Formula  Space group  System  Theory  Result
Ti6O  P-31m, No. 162  [0001] axis strained uniaxially by +1.2%  PBEsol+DMFT  linear specific heat coefficient γ 14.126 mJ/(mol K²)
Fe2RhPt6  C2/m  -  r2SCAN meta-GGA  E_hull 45 meV/atom; cohesive energy of the solid 5.65 eV/atom; electronic DOS g(E_F) 0.81 per eV per atom; unrenormalized Sommerfeld coefficient γ_0 17.19 mJ/(mol K²); crystal density 17.47 g cm⁻³; DFT+SOC formation energy -0.208 eV/atom
AgVP2S6  P2/c, No. 13  -  r2SCAN+rVV10  vib. entropy (50 K) 40 J/(mol K); vib. entropy (100 K) 100 J/(mol K); vib. entropy (200 K) 206 J/(mol K); vib. entropy (298 K) 286 J/(mol K); vib. entropy (600 K) 446 J/(mol K); vib. entropy (1000 K) 570 J/(mol K)
Li13Cr3Mn2Si10HF10  P4mm, No. 99  -  a learned potential, quasi-harmonic to first order, at constant pressure, without any electrons' part, on a structure that the potential relaxed and DFT didn't  constant-pressure heat capacity at room temperature from a machine-learning potential 819 J/(mol K)
Cs2KPa3S8  Cm, No. 8  -  r2SCAN+rVV10  E_hull 115 meV/atom; cohesive energy of the solid 5.14 eV/atom; electronic DOS g(E_F) 0.32 per eV per atom; unrenormalized Sommerfeld coefficient γ_0 10.5 mJ/(mol K²); crystal density 4.36 g cm⁻³; DFT+SOC formation energy -1.746 eV/atom
V3Cu  Cmmm, No. 65  -  PBEsol+DMFT  linear specific heat coefficient γ 10.888 mJ/(mol K²)
Cu2Al  Cmcm, No. 63  -  r2SCAN meta-GGA  E_hull 8 meV/atom; cohesive energy of the solid 4.02 eV/atom; electronic DOS g(E_F) 0.26 per eV per atom; unrenormalized Sommerfeld coefficient γ_0 1.86 mJ/(mol K²); crystal density 6.93 g cm⁻³
Hg2NiPoO6  R-3, No. 148  -  r2SCAN+U  E_hull 75 meV/atom; electronic DOS g(E_F) 0.02 per eV per atom; unrenormalized Sommerfeld coefficient γ_0 0.5 mJ/(mol K²); crystal density 10.1 g cm⁻³; DFT+SOC formation energy -0.646 eV/atom